Within PET-OMat-S (machine-learned potential), HfWTi2C4 in Pmmm is found to have a lowest zone-centre optic mode frequency (negative when imaginary) of 107.6 cm-1.